DFT results

Ag2CdSnSe4 (space group I-42m) (+3% biaxial strain in the (110) plane) was studied in DFT-r2SCAN, where its strain normal to the (110) plane equals -2.893 %.

ZrSiO4 (space group I41/amd) (+1% biaxial strain in the (110) plane) was studied in DFT-HSE06, where its strain normal to the (110) plane equals -1.185 %.

Within DFT-r2SCAN, tetragonal ScRhPtSn (space group I-4m2, #119) (+4.5% biaxial strain in the (110) plane) is found to have a strain normal to the (110) plane of -2.260 %.

tetragonal Cr3C2 (chrome carbide) (space group P4/mbm, #127) (+1.5% biaxial strain in the (110) plane) was studied in DFT-r2SCAN, where its strain normal to the (110) plane equals -1.262 %.